PBE+D3(BJ) run on Sb2Te3 (R-3m) finished: unit cell volume (hexagonal axes, 15 atoms) = 468.4 Å³